DFT results

compound & system & theory & formation energy with the Fermi level at midgap [eV] \\
\hline
thortveitite-type Mg$_{2}$P$_{2}$O$_{7}$ & O self-interstitial, at the allowed chemical potentials that minimize its formation energy & r2SCAN with HSE06 band edges & 1.57 \\